Calculated properties

1. B1 F1 Mg2 O3 [Pnma]: r²SCAN with HSE06 band edges (remark: only lower bounds) n-type Fermi-level limit below the conduction band edge 1.75 eV